Q: What does MACE-MPA-0 (machine-learned potential) give for inverse Heusler Mn₂CoGe in F4̄3m, cubic?
A: The conventional cell volume is 190.2 Å³ and the number of atoms in the cell is 16.

Q: What does r2SCAN+U give for LiMn₃O₆ (lithium manganese oxide) in P1, triclinic?
A: The conventional cell volume is 94.40 Å³, the number of formula units Z is 1 and the volume per atom is 9.440 Å³.

Task: estimate the r2SCAN+rVV10 result for Y₄Th₂Zr₃O₁₄Br₂F₂ in P3̄m1, trigonal.
Answer: conventional cell volume 391.8 Å³ and number of formula units Z 1

Q: What does WC give for α-LiAlO2 in R-3m?
A: The conventional cell volume (hexagonal axes, 12 atoms) is 98.33 Å³ and the volume per atom is 8.194 Å³.

Q: What does PET-MAD-S 1.6+D3(BJ) (machine-learned potential) give for LiGaSTe in R3m?
A: The conventional cell volume (hexagonal axes, 12 atoms) is 293.8 Å³ and the volume per atom is 24.48 Å³.

Q: What does Stillinger-Weber (force field) give for Hg₂Zn₃S₂Te₃ in R3m, rhombohedral?
A: The conventional cell volume (hexagonal axes, 30 atoms) is 801.1 Å³.

Task: estimate the LDA result for Cd₂SSe in Amm2, orthorhombic.
Answer: conventional cell volume 174.6 Å³ and number of formula units Z 2

Q: What does PBEsol give for Sc4AgNi2Hg in R-3m?
A: The conventional cell volume (hexagonal axes, Z = 3) is 425.9 Å³ and the volume per atom is 17.74 Å³.

Q: What does r²SCAN give for NaPa2UO8 in F222?
A: The conventional cell volume is 614.4 Å³ and the number of atoms in the cell is 48.

Q: What does PBEsol give for Sc₂Fe₂CSn₂ in C2/m, monoclinic?
A: The conventional cell volume (Z = 2) is 225.1 Å³.

Q: What does MACE-MPA-0 (machine-learned potential) give for SrCaRh₃O₈ (strontium calcium rhodium oxide) in R3m, rhombohedral?
A: The conventional cell volume (hexagonal axes, 39 atoms) is 534.4 Å³.

Q: What does r²SCAN give for Sc₅ZrC₄ (scandium zirconium carbide) in C2/m, monoclinic?
A: The conventional cell volume is 314.4 Å³ and the number of atoms in the cell is 20.

Q: What does LDA give for Sc₂TiSiO₇ in Cm, monoclinic?
A: The conventional cell volume is 262.1 Å³ and the number of formula units Z is 2.

Task: estimate the MACE-MPA-0 (machine-learned potential) result for SrBiO3 in R-3.
Answer: conventional cell volume (hexagonal axes) 486.4 Å³ and number of atoms in the cell 30

Task: estimate the r²SCAN result for Ga₃Al₃AsP₅ in Cm, monoclinic.
Answer: conventional cell volume 499.1 Å³, number of formula units Z 2 and volume per atom 20.80 Å³

Q: What does PBEsol give for B2 VRu in Pm3̄m, cubic?
A: The conventional cell volume (Z = 1) is 26.22 Å³ and the volume per atom is 13.11 Å³.